Computed values

magnesium telluromolybdate (MgMoTeO6) (P21212, #18); r²SCAN+rVV10; net magnetic moment 0.00 μB per formula unit